| Formula | Symmetry | Case | Method | Wavenumber below which modes carry 50% of the heat in a polycrystal with 100 nm grains [cm⁻¹] | Wavenumber below which modes carry 90% of the heat in a polycrystal with 100 nm grains [cm⁻¹] |
|---|---|---|---|---|---|
| Ca4 Mg1 N6 Si2 | Fddd, no. 70 | at a temperature of 600 K | r²SCAN | 191 | 465 |